## tetragonal CaZrSb (space group P4/nmm)
HSE06 with spin-orbit coupling results
SOC-induced band gap narrowing (HSE06): 0.00 eV